formula  space group  theory  result
rhombohedral francium ruthenium fluoride (FrRuF6)  R-3m, no. 166  DFT-r2SCAN  E_hull 0.0 meV per atom; theoretical density 4.69 g/cc; energy of formation including the spin-orbit interaction -2.383 eV atom⁻¹
monoclinic nickel palladium antimonide (Ni3PdSb3)  C2/c, no. 15  r2SCAN+rVV10  ΔEf -0.22 eV atom⁻¹